First-principles data

Hf3Ir5 (Cmmm) / DFT (r2SCAN) / shortest Hf–Ir distance: 2.68 Å
TiVInC (No. 187) / r2SCAN+SOC / formation energy from the elements: -0.64 eV per atom